DFT results

Q: What does DFT-r2SCAN give for YNb₃S₆ (R32)?
A: The volume of the conventional unit cell (hexagonal axes) is 604.2 Å³ and the number of atoms in the cell is 30.

Task: estimate the DFT-PBE result for Lu₃H (R3m).
Answer: unit cell volume (hexagonal axes, 12 atoms) 274.1 Å³

Task: estimate the DFT-PBEsol result for MoTa₃Co₇Cu (P3m1).
Answer: cell volume V (Z = 1) 146.0 Å³

Task: estimate the vdW-DF2 result for HfTi₂Ru₃Fe₃Ge₃ (Imm2).
Answer: cell volume 349.1 Å³ and number of formula units Z 2

Q: What does r2SCAN+rVV10 give for Ba₂AsS₃I (Pnma)?
A: The unit-cell volume is 839.2 Å³ and the number of formula units Z is 4.

Q: What does DFT-HSE06 give for zinc germanate (I4̄2m)?
A: The cell volume V (Z = 2) is 186.0 Å³.

Task: estimate the r2SCANh result for Sr₆Cu₃N₅ (P4₂mc).
Answer: unit cell volume 544.6 Å³ and number of atoms in the cell 28

Q: What does DFT-PBEsol give for NaLiZnSe₂ (P3m1)?
A: The volume of the conventional unit cell is 103.1 Å³ and the number of atoms in the cell is 5.

Q: What does r2SCAN+rVV10 give for vacancy-ordered double perovskite cesium tellurium bromide?
A: The volume of the conventional unit cell is 1283 Å³ and the number of formula units Z is 4.

Q: What does DFT-PBE give for GaTaC₂ (R3m)?
A: The unit-cell volume (hexagonal axes, 12 atoms) is 166.5 Å³.

Q: What does r2SCAN+rVV10 give for Gd₂GeCl₂ (P3̄m1)?
A: The cell volume V is 134.1 Å³ and the number of atoms in the cell is 5.

Q: What does DFT-r2SCAN give for SrLa₂Cu₂O₇ (I4/mmm)?
A: The unit cell volume is 300.5 Å³ and the number of atoms in the cell is 24.

Task: estimate the DFT-r2SCAN result for Mn₂Ni₃Si₃ (P2₁/m).
Answer: unit-cell volume 765.4 Å³ and number of formula units Z 8

Task: estimate the DFT-HSE06 result for barium hexaboride (Pm3̄m).
Answer: unit cell volume (Z = 1) 77.00 Å³

Q: What does DFT (LDA) give for Co₃Ni₃Sn₄TeS₃ (Cm)?
A: The cell volume is 439.9 Å³, the number of atoms in the cell is 28 and the volume per atom is 15.71 Å³.

Task: estimate the r2SCAN+D3(BJ) result for TaMoSe4 (C2/m).
Answer: cell volume V 510.9 Å³ and number of atoms in the cell 24

Task: estimate the WC result for PdIr₇Si₄ (I4̄2m).
Answer: conventional cell volume (Z = 2) 354.3 Å³

Q: What does DFT-PBEsol give for SrCu3O4 (Cmmm) (remark: doubtful)?
A: The unit-cell volume (16 atoms) is 210.3 Å³.

Task: estimate the vdW-DF2 result for LaNi₂Si (R3̄m).
Answer: cell volume V (hexagonal axes, 12 atoms) 225.6 Å³

Task: estimate the revTPSS result for InGa₂Al₂Sb₅ (Cm).
Answer: unit cell volume 603.8 Å³ and number of formula units Z 2

Q: What does SevenNet-0 (machine-learned potential) give for Al₆CuNi₅ (Immm)?
A: The unit cell volume (Z = 2) is 343.2 Å³ and the volume per atom is 14.30 Å³.

Q: What does DFT-PBEsol give for double perovskite LiLa₂NbO₆?
A: The unit cell volume is 253.4 Å³ and the number of formula units Z is 2.

Q: What does DFT-PBEsol give for Li2SiO3 (Cmc21)?
A: The unit cell volume (Z = 4) is 235.9 Å³.

Q: What does DFT-r2SCAN give for TiMnCo₂Ir₂In₂ (P4̄m2)?
A: The unit cell volume is 118.9 Å³ and the number of atoms in the cell is 8.